Calculated properties

r2SCAN gives Ti3Nb2Mo3 (Immm) a plasma frequency of 5.29 eV, a rms Fermi velocity of 3.72 ×10⁵ m/s, a resistivity times mean free path of 7.02 ×10⁻¹⁶ Ω m², a lowest plasma frequency of 4.85 eV, a highest plasma frequency of 6.04 eV and a resistivity times mean free path along best axis of 5.24 ×10⁻¹⁶ Ω m². PBEsol gives Au5Ag4Zn4 (I4/m, No. 87) a calculated band gap of 0.0 eV. SevenNet-0 (machine-learned potential) predicts that Hf2TiN (P63/mmc, No. 194) has a formation energy of -0.9 eV per atom. r²SCAN+rVV10 shifted to the HSE06 gap predicts that C12H14O2S (P-1) has an onset of direct absorption at 1 per μm of 4.50 eV, a calculated onset above band gap of 0.09 eV, an onset of direct absorption at 10 per μm of 4.50 eV, a direct absorption at 589 nm of 0.00 per μm and an efficiency of an ideal solar cell 0.5 μm thick by direct absorption of 0.0 %.